DFT results

With r2SCAN, we obtain for trigonal Hf₇C₅Cl₄ (P3̄m1, no. 164) an enthalpy of formation of -1.46 eV per atom.
With r2SCAN, we obtain for In5Sn2Bi4 (P2/m) a density of states within about 0.4 eV of the Fermi energy of 0.467 states/eV per atom.
Calculations on tetragonal Sc₄NbRh₅ (P4/mmm, no. 123) with r2SCAN yield an ε_2^inter(3 eV) of 9.0 and an ε_2^inter(5 eV) of 14.
With r²SCAN + spin-orbit coupling, we obtain for In2Te2S (I41md) a thermoelectric power of the undoped crystal at 900 K with density-of-states scattering of -9 μV/K.